Computed values

| Crystal | Symmetry | Functional | Result |
|---|---|---|---|
| LaCu$_{2}$Ga$_{2}$ | I4/mmm | r2SCAN | reflectivity at 450 nm 44 %; reflectivity at 550 nm 44 %; reflectivity at 633 nm 61 %; reflectivity at 650 nm 63 % |
| Ni3ZnSi2 | P6/mmm | r2SCAN | DOS(E$_{F}$) 0.48 per eV per atom |